First-principles data

monoclinic zirconium oxide, pair made of a Ta atom occupying a Zr lattice site and a Ge atom occupying a Zr lattice site
functional: r2SCAN meta-GGA
metastable (0/+) level relative to the valence band maximum: 3.13 eV
metastable (-/0) level relative to the valence band maximum: 2.70 eV

zinc monoxide, pair made of a Zn vacancy and a N atom occupying an O lattice site
functional: HSE06 hybrid DFT
remark: N_O–v_Zn can rearrange into a lower defect
metastable (+/2+) level relative to the valence band maximum: 1.07 eV
metastable (+/2+) level's depth below the conduction band minimum: 1.46 eV
metastable (0/+) level relative to the valence band maximum: 1.95 eV
metastable (0/+) level's depth below the conduction band minimum: 0.58 eV
metastable (-/0) level relative to the valence band maximum: 2.10 eV
metastable (-/0) level's depth below the conduction band minimum: 0.43 eV